Calculated properties

## CaGeK2S4Sn in No. 8
AM05 results
conventional cell volume (Z = 2): 471.5 Å³

## Be6Co6Hf in No. 71
DFT (r2SCAN) results
conventional cell volume: 275.3 Å³
number of formula units Z: 2
volume per atom: 10.59 Å³

## GePtTi in No. 187
DFT (r2SCAN) results
conventional cell volume (Z = 1): 46.06 Å³

## GeSi7 in Pmm2
hybrid DFT (HSE06) results
conventional cell volume: 162.8 Å³
number of atoms in the cell: 8